First-principles data

At the r2SCAN level, trigonal europium magnesium hydride (Eu2MgH6) (P-3m1) shows a magnetic moment of 14.00 μB/formula unit. According to PBEsol, Y6Co4NiPd (I4/mmm) (remark: another spin order may be lower) has a magnetic moment of 1.95 μB/formula unit. According to r2SCAN, monoclinic titanium germanide (Ti5Ge) (P21/m) has a magnetic moment of 0.16 μB/formula unit. At the r2SCAN level, cubic barium zinc uranium oxide (Ba2ZnUO6) (Fm-3m) shows a magnetic moment of 0.00 μB/formula unit. According to r2SCAN, ZnP3Cl2 (P2) has a magnetic moment of 0.00 μB/formula unit. According to r2SCAN, orthorhombic yttrium aluminum germanide (YAl3Ge3) (Cmc21) has a magnetic moment of 0.00 μB/formula unit. At the r2SCAN level, TaMo2 (I4/mmm) shows a magnetic moment of 0.00 μB/formula unit. At the r2SCAN level, SrCuSi (P-6m2) shows a magnetic moment of 0.00 μB/formula unit. According to PBEsol, trigonal intermetallic Cu2ZnAl (P-3m1) has a magnetic moment of 0.00 μB/formula unit. According to PBE0, tetragonal GaTaO4 (gallium orthotantalate) (I41md) has a magnetic moment of 0.00 μB/formula unit. At the r2SCAN+rVV10 level, monoclinic CuCsSiS3 (C2/m) shows a magnetic moment of 0.00 μB/formula unit. At the r2SCAN level, monoclinic lanthanum silver magnesium selenide (LaAgMgSe3) (C2/m) shows a magnetic moment of 0.00 μB/formula unit. At the r2SCAN level, orthorhombic intermetallic Mn3Pt7 (Cmmm) shows a magnetic moment of 0.00 μB/formula unit. At the r2SCAN level, cubic copper protactinium selenide (Cu3PaSe4) (P-43m) shows a magnetic moment of 0.00 μB/formula unit. According to r2SCAN, rhombohedral hafnium titanium carbide (HfTiC2) (R-3m) has a magnetic moment of 0.00 μB/formula unit. At the r2SCAN+rVV10 level, orthorhombic BiSeI (bismuth selenide iodide) (Pnma) shows a magnetic moment of 0.00 μB/formula unit. According to r2SCAN, tetragonal indium gallium aluminum phosphide (In2GaAlP4) (I-42m) has a magnetic moment of 0.00 μB/formula unit. According to r2SCAN, Sc2Te2Se (Fddd) has a magnetic moment of 0.00 μB/formula unit. According to HSE06, orthorhombic niobium vanadium oxide (NbVO4) (Cmcm) (remark: another spin order may be lower) has a magnetic moment of 2.00 μB/formula unit. At the r2SCAN level, trigonal manganese palladium gallium germanide (Mn2Pd2GaGe) (P-3m1) shows a magnetic moment of 7.9 μB/formula unit. According to r2SCAN, hexagonal rubidium neodymium beryllium oxide (RbNdBeO3) (P63/mmc) (remark: 4f moments left out) has a magnetic moment of 0.00 μB/formula unit. At the r2SCAN level, tetragonal scandium iron ruthenium carbide (ScFeRu2C) (P4/mmm) shows a magnetic moment of 0.00 μB/formula unit. At the r2SCAN+rVV10 level, orthorhombic lithium thallium niobium sulfide (LiTl2NbS4) (Fddd) shows a magnetic moment of 0.00 μB/formula unit. According to SOGGA, MnFe5Ni (I4mm) (remark: doubtful; another spin order may be lower) has a magnetic moment of 9.54 μB/formula unit. At the r2SCAN+U level, trigonal lithium cadmium chromium fluoride (LiCdCrF6) (P-31c) (remark: the magnetic order is undecided) shows a magnetic moment of 3.00 μB/formula unit. At the r2SCAN+rVV10 level, monoclinic Cs4Te2Se3S (P21/m) shows a magnetic moment of 0.00 μB/formula unit. At the r2SCAN level, cubic zinc indium tin phosphide (Zn3In3Sn2P6) (I-43m) shows a magnetic moment of 0.00 μB/formula unit. According to r2SCAN, monoclinic intermetallic La2RhZn (P21/m) has a magnetic moment of 0.00 μB/formula unit. At the r2SCAN level, monoclinic barium strontium magnesium fluoride (Ba3SrMg4F16) (Cm) shows a magnetic moment of 0.00 μB/formula unit. At the BEEF-vdW level, tetragonal intermetallic EuNiPb3 (I4mm) (remark: another spin order may be lower) shows a magnetic moment of 7.01 μB/formula unit. According to r2SCAN+rVV10, trigonal Zn5Te4Se (P3m1) has a magnetic moment of 0.00 μB/formula unit. At the r2SCAN level, rhombohedral cesium gadolinium oxide (CsGdO2) (R3m) shows a magnetic moment of 0.00 μB/formula unit.